Calculated properties

CoFeNiPt in #10 by DFT (LDA) → unit cell volume (Z = 1) 46.59 Å³, volume per atom 11.65 Å³
GeSi3Sn4 in #160 by HISS → unit cell volume (hexagonal axes) 649.7 Å³, number of atoms in the cell 24, volume per atom 27.07 Å³
CdHg2STe3Zn in #38 by PET-OMat-S (machine-learned potential) → cell volume V (16 atoms) 515.4 Å³, volume per atom 32.21 Å³
FeMo in #221 by revPBE → volume of the unit cell (2 atoms) 27.95 Å³
Co2AlGe in P4/mmm by HSE12s (remark: doubtful) → cell volume (4 atoms) 47.96 Å³
La2S3 in Pnma by N12 → volume of the unit cell (20 atoms) 483.0 Å³
CuNbTiW in #47 by r2SCAN+SOC → volume of the conventional unit cell 62.19 Å³, number of formula units Z 1, volume per atom 15.55 Å³
MoAg in P-6m2 by EAM (force field) → unit-cell volume (2 atoms) 34.85 Å³, volume per atom 17.43 Å³
Hg3Zn2Te5 in R3m by DFT (r2SCAN) → unit-cell volume (hexagonal axes, 30 atoms) 978.9 Å³
CoSi in #14 by DFT (r2SCAN) → volume of the conventional unit cell 168.6 Å³, number of formula units Z 8
COZn4 in #1 by DFT (r2SCAN) → cell volume 661.4 Å³, number of atoms in the cell 48, volume per atom 13.78 Å³
Sr3CaSe8 in P2 by DFT (r2SCAN) → cell volume V 342.3 Å³, number of formula units Z 1
Al6Be2Fe4Gd in #71 by DFT (r2SCAN) → cell volume (26 atoms) 360.1 Å³
Cr5Si3 in I4/mcm by vdW-DF3-opt2 → unit-cell volume 371.5 Å³, number of formula units Z 4, volume per atom 11.61 Å³
MnSe in #194 by revPBE (remark: not the ground state) → unit cell volume 81.82 Å³, number of atoms in the cell 4
AgAs6Cd2 in #24 by DFT (r2SCAN) → volume of the unit cell (36 atoms) 898.2 Å³, volume per atom 24.95 Å³